{"formula": "CdAlBiTe", "sg": "Pmm2", "xc": "r2SCAN", "average volume per atom [Å³/atom]": 33.7}